Simulation summary

compound; symmetry; system; method; net moment [μB per atom]
CoBa2N2; -; film, in (001) orientation,, approximately 13 Å thick, indexed in the ordered unit cell, with O on the outermost N sites; PBEsol+SOC; 0.40
Ta5VPdAu; Pmm2; 1 + 1 superlattice; DFT (PBEsol); 0.14
Ti4Zn5Ga2; P2/m; -; DFT (r2SCAN); 0.09
MgMnPt2; P4/mmm; -; DFT (r2SCAN); 0.00
Pt2SnV2S10; Cm, no. 8; fixed V2SnPt2Se10 cell; r2SCAN+D3(BJ); 0.14
ordered KTe0.5Se1.5; P21/c, no. 14; -; r2SCAN+rVV10; 0.00
CrZrP; Pnma, no. 62; -; DFT (PBEsol); 0.00
η-Fe6W6C; -; -; DFT (r2SCAN); 1.08
RuMnAs4; P2/m, no. 10; -; DFT (r2SCAN); 0.00
Cu2Y3CsTe6; C2/m, no. 12; -; r2SCAN+rVV10; 0.00
NbCr3Cu2S8; C2, no. 5; -; DFT (r2SCAN); 0.00
Sc3RbSe4; P63/mmc, no. 194; -; DFT (r2SCAN); 0.00